Within PBEsol+DMFT at 600 K, Cr3SeBr7 (space group P3m1) is found to have a percentage of magnetic-ion-derived states at the poorer edge of the DMFT gap Eg, reported as 0 if Eg is zero or set by a wide band of 62 % and a mean long-time local moment on chromium in dynamical mean-field theory of 3.2 Bohr magnetons.